## Sr2ZnN2 in I4/mmm, Zn vacancy
r2SCAN with HSE06 band edges results
number of unpaired electrons in the +3 charge state: 1
number of unpaired electrons in the +2 charge state: 2
number of unpaired electrons in the +1 charge state: 1
number of unpaired electrons in the -2 charge state: 0.00

## lithium ditungstate in No. 2, Li self-interstitial (Li(i))
r2SCAN with HSE06 band edges results
number of unpaired electrons in the +1 charge state: 0.00
number of unpaired electrons in the 0 charge state: 1

## alumotantite (aluminium tantalate), F replacing O (F(O)), Wyckoff 8d, x = 0.23, y = 0.19, z = 0.08
r2SCAN with HSE06 band edges results
remark: further charges may be stable
number of unpaired electrons in the +1 charge state: 0.00
number of unpaired electrons in the 0 charge state: 1

## 2-manganese tetraphosphide in No. 2, N replacing P (N(P)), Wyckoff 2i, at 0.4 0.3 0.96 in direct coordinates
r2SCAN with HSE06 band edges results
number of unpaired electrons in the 0 charge state: 0.00
number of unpaired electrons in the -1 charge state: 1
number of unpaired electrons in the -2 charge state: 0.00

## Ga5P3Se3 in No. 25, vacant P site (Va(P)), 1c site (0.5, 0, 0.75)
r2SCAN with HSE06 band edges results
remark: further charges may be stable
number of unpaired electrons in the 0 charge state: 1
number of unpaired electrons in the -1 charge state: 0.00
number of unpaired electrons in the -2 charge state: 1
number of unpaired electrons in the -3 charge state: 0.00

## B20 RuGe, vacant Ge site (Va(Ge))
r2SCAN with HSE06 band edges results
number of unpaired electrons in the 0 charge state: 0.00
number of unpaired electrons in the -1 charge state: 1

## BeCN2 in No. 119, Si replacing N (Si(N))
r2SCAN with HSE06 band edges results
number of unpaired electrons in the +3 charge state: 0.00
number of unpaired electrons in the +2 charge state: 1
number of unpaired electrons in the +1 charge state: 0.00
number of unpaired electrons in the -1 charge state: 0.00

## Ag2InBS4 in No. 82, S-on-In antisite defect (S(In))
r2SCAN with HSE06 band edges results
remark: further charges may be stable
number of unpaired electrons in the 0 charge state: 1
number of unpaired electrons in the -1 charge state: 0.00
number of unpaired electrons in the -3 charge state: 0.00

## CuPN2 in No. 122, vacant Cu site (Va(Cu))
r2SCAN with HSE06 band edges results
remark: further charges may be stable
number of unpaired electrons in the 0 charge state: 1
number of unpaired electrons in the -1 charge state: 0.00

## AgSnO(PO4) in No. 15, Ag-on-Sn antisite defect (Ag(Sn))
r2SCAN with HSE06 band edges results
number of unpaired electrons in the 0 charge state: 1
number of unpaired electrons in the -1 charge state: 0.00
number of unpaired electrons in the -2 charge state: 1

## Zn3BeSe4 in No. 215, Ni replacing Zn (Ni(Zn))
r2SCAN with HSE06 band edges results
number of unpaired electrons in the +1 charge state: 3
number of unpaired electrons in the 0 charge state: 2
number of unpaired electrons in the -1 charge state: 1

## CaGeSiO5 in No. 15, vacant Si site (Va(Si))
r2SCAN with HSE06 band edges results
remark: further charges may be stable
number of unpaired electrons in the -4 charge state: 0.00